Calculated properties

We ran r²SCAN on K2CsSbO4 in I-4 and found that its unit-cell volume is 359.5 Å³, its number of formula units Z is 2 and its volume per atom is 22.47 Å³. When tetragonal GaZn<sub>2</sub>IrSr in P4/mmm is calculated with r²SCAN, the unit-cell volume is 110.9 Å³, the number of formula units Z is 1 and the volume per atom is 22.18 Å³. When cubic Mg<sub>8</sub>Si<sub>3</sub>Ge in Pm-3m is calculated with PET-MAD-S 1.6 (machine-learned potential), the unit-cell volume is 254.5 Å³, the number of formula units Z is 1 and the volume per atom is 21.21 Å³. We ran r²SCAN on FeCo2Pd3 in Cmmm and found that its unit-cell volume (12 atoms) is 160.6 Å³. When tetragonal La<sub>5</sub>Si<sub>3</sub>O in I4/mcm is calculated with r²SCAN, the unit-cell volume (Z = 4) is 940.0 Å³. When cubic Ru<sub>6</sub>Ta<sub>2</sub>B in Fm-3m is calculated with r²SCAN, the unit-cell volume (36 atoms) is 492.5 Å³ and the volume per atom is 13.68 Å³. We ran BEEF-vdW on K2NaSb in P63/mmc and found that its unit-cell volume (Z = 2) is 316.6 Å³. When orthorhombic PdZrB in Pmmm is calculated with r²SCAN, the unit-cell volume is 328.1 Å³ and the number of formula units Z is 8. When ilmenite-type ZnSnO3 in R-3 is calculated with GGA-PBEsol, the unit-cell volume (hexagonal axes) is 341.2 Å³ and the number of formula units Z is 6. We ran PET-OMat-S (machine-learned potential) on orthorhombic InAgTe<sub>2</sub> in Pna2<sub>1</sub> and found that its unit-cell volume is 561.1 Å³ and its number of atoms in the cell is 16. When In3TaS4 in I-43m is calculated with HSE, the unit-cell volume (Z = 2) is 454.2 Å³. We ran r2SCAN+rVV10 on orthorhombic Hg<sub>2</sub>MgSe<sub>3</sub> in Imm2 and found that its unit-cell volume is 335.3 Å³ and its number of formula units Z is 2. When tetragonal Cd<sub>2</sub>Ta<sub>3</sub> in I4/mmm is calculated with r²SCAN, the unit-cell volume is 191.9 Å³ and the number of formula units Z is 2. We ran GGA-PBEsol on cubic K<sub>2</sub>GeF<sub>6</sub> and found that its unit-cell volume is 550.4 Å³, its number of formula units Z is 4 and its volume per atom is 15.29 Å³. We ran GGA-PBEsol on tetragonal Ni<sub>4</sub>PtFe<sub>3</sub> in P4/mmm and found that its unit-cell volume (Z = 1) is 91.34 Å³. When Ta3Ir3Cu4 in P3m1 is calculated with MACE-MPA-0 (machine-learned potential), the unit-cell volume (Z = 1) is 146.7 Å³. When Co6AgNi in P-6m2 is calculated with GGA-PBEsol, the unit-cell volume (Z = 1) is 89.55 Å³ and the volume per atom is 11.19 Å³. We ran r²SCAN on tetragonal NiBa<sub>3</sub>O<sub>5</sub> in I4/mcm and found that its unit-cell volume is 612.7 Å³ and its number of atoms in the cell is 36. We ran GGA-PBEsol on Mo4AgB4Sb in I-42m and found that its unit-cell volume is 506.4 Å³ and its number of formula units Z is 4. When rhombohedral GaAlMg<sub>3</sub>Se<sub>6</sub> in R3m is calculated with r2SCAN+D3(BJ), the unit-cell volume (hexagonal axes) is 794.1 Å³ and the number of formula units Z is 3. We ran GGA-PBE on YScGa2N4 in Cm and found that its unit-cell volume is 189.4 Å³ and its number of formula units Z is 2. We ran HSE on Sr2Ir2GaSi in P4mm and found that its unit-cell volume (6 atoms) is 140.0 Å³. We ran PET-OMat-S (machine-learned potential) on purple plague (Al<sub>2</sub>Au) and found that its unit-cell volume is 221.5 Å³, its number of atoms in the cell is 12 and its volume per atom is 18.46 Å³. When AlB2-type ZrB<sub>2</sub> is calculated with LAK, the unit-cell volume (3 atoms) is 31.41 Å³ and the volume per atom is 10.47 Å³. When alpha-AgGaO2 in R-3m is calculated with HSE, the unit-cell volume (hexagonal axes, 12 atoms) is 144.4 Å³. We ran r²SCAN on wurtzite AlSb and found that its unit-cell volume (4 atoms) is 118.2 Å³. We ran SevenNet-0 (machine-learned potential) on monoclinic PtLa<sub>2</sub>Si<sub>2</sub> in C2/m and found that its unit-cell volume (Z = 4) is 476.0 Å³. We ran r²SCAN on LaFe6Pt2InSb24 in R-3 and found that its unit-cell volume (hexagonal axes) is 2343 Å³ and its number of formula units Z is 3. We ran HSE on monoclinic ScTiB<sub>2</sub>O<sub>6</sub> in P2/c and found that its unit-cell volume is 194.2 Å³ and its number of formula units Z is 2. When trigonal Fe<sub>2</sub>S<sub>3</sub> in P-31c is calculated with GGA-PBEsol, the unit-cell volume (20 atoms) is 272.9 Å³. When K2Pd3Se4 in Fddd is calculated with PET-OMAD-S (machine-learned potential), the unit-cell volume is 1790 Å³ and the number of atoms in the cell is 72. When tetragonal Ga<sub>3</sub>Co<sub>4</sub>Ta in I4/mmm is calculated with r²SCAN, the unit-cell volume is 196.8 Å³ and the number of atoms in the cell is 16.